At the PBEsol level, CNNaS (space group No. 160) shows a volume of the conventional unit cell (hexagonal axes) of 234.4 Å³ and a number of atoms in the cell of 12.

According to r2SCAN+rVV10, AsSbTe3 (space group No. 12) has a volume of the unit cell (20 atoms) of 630.8 Å³.

According to MACE-MPA-0 (machine-learned potential), TiNiCuSi2 (titanium nickel copper silicide) (space group No. 119) has a unit cell volume of 132.9 Å³, a number of atoms in the cell of 10 and a volume per atom of 13.29 Å³.

At the r2SCAN level, As4Ga2In3P (space group No. 8) shows a conventional cell volume of 510.4 Å³, a number of atoms in the cell of 20 and a volume per atom of 25.52 Å³.

According to r2SCAN, MnFe2Rh intermetallic (space group No. 216) has a unit cell volume of 211.0 Å³ and a number of formula units Z of 4.

At the HSE06 level, O9Si4Sr (space group No. 5) shows a cell volume of 306.0 Å³ and a number of formula units Z of 2.

At the r2SCAN+rVV10 level, PdCuSnBi (space group P3m1) shows a unit cell volume of 81.91 Å³ and a number of formula units Z of 1.

According to r2SCAN+rVV10, MgNaO4P (space group No. 62) has a unit-cell volume of 306.6 Å³ and a number of formula units Z of 4.

At the PBEsol level, C7Si6Sn (space group No. 160) shows a unit-cell volume (hexagonal axes, 42 atoms) of 466.2 Å³.

At the r2SCAN level, Ce2Ni12P7 (cerium nickel phosphide) (space group No. 174) shows a cell volume (Z = 1) of 262.3 Å³ and a volume per atom of 12.49 Å³.

At the PBE level, MgZn2O3 (space group Imm2) shows a cell volume (Z = 2) of 147.7 Å³.

According to r2SCAN+SOC, AlSi5Mo2Ru4 (space group I4/mmm) has a volume of the unit cell (Z = 2) of 310.6 Å³ and a volume per atom of 12.94 Å³.